formula  symmetry  theory  result  experimental value
orthorhombic H4 I3 N1 Na2  Imm2, #44  r2SCAN meta-GGA  density 3.14 g/cm³; energy above competing phases 28 meV/atom; cohesive energy 2.86 eV/atom  -
Sr(PF6)Cl  Pnma  r2SCAN meta-GGA  density 3.29 g/cm³; energy above competing phases -37 meV/atom; cohesive energy 4.41 eV/atom  -
orthorhombic Ca1 N2 Ti1  Pmmn, #59  r2SCAN meta-GGA  density 3.61 g/cm³; cohesive energy 5.73 eV/atom  -
orthorhombic Lu2 Ni2 Zn1  Immm, #71  r2SCAN meta-GGA  density 10.34 g/cm³; energy above competing phases -19 meV/atom; cohesive energy 4.37 eV/atom; states at Fermi level 0.51 per eV per atom  -
tetragonal Al1 F6 Ni1  P4/mmm, #123  r2SCAN+U  density 3.39 g/cm³; energy above competing phases 76 meV/atom; states at Fermi level 0.10 per eV per atom  -
triclinic Br3 Cl3 Li4 Na2  P1, #1  r2SCAN meta-GGA  density 2.33 g/cm³; energy above competing phases 32 meV/atom; cohesive energy 3.26 eV/atom  -
K3TmO3  C2/m  r2SCAN meta-GGA  density 3.79 g/cm³; energy above competing phases 98 meV/atom  -
trigonal Al2 C1 N2 Si1  P3m1, #156  r2SCAN meta-GGA  density 3.25 g/cm³; cohesive energy 5.99 eV/atom  -
CoF2  Fm-3m  r2SCAN+rVV10  density 5.32 g/cm³; cohesive energy 4.49 eV/atom  CoF2 (P42/mnm): density 4.46 g/cm³ (298 K), cohesive energy 4.37 eV per atom (heats of formation)
monoclinic La2 Mn1 Na1 O6  P2₁/c, #14  DFT (PBE)  density 5.81 g/cm³; energy above competing phases 65 meV/atom; cohesive energy 5.72 eV/atom; states at Fermi level 0.55 per eV per atom  -
monoclinic Ba1 Cr2 Te4  C2/m, #12  r2SCAN meta-GGA  density 5.39 g/cm³; energy above competing phases 62 meV/atom; cohesive energy 3.46 eV/atom  -
Ba4Bi2Te  I-42d  r2SCAN+rVV10  density 6.20 g/cm³; energy above competing phases -44 meV/atom; cohesive energy 3.85 eV/atom  -